Compound; Space group; Case; Functional; GGA-PBEsol atomic volume [Å³ per atom]; PBEsol formation enthalpy ΔH_f at 0 K [eV/atom]
hexagonal Sr₃Nb₃Mo₄S₁₄F₃; P6̄; compare: elements; PBEsol; 19.66; -1.656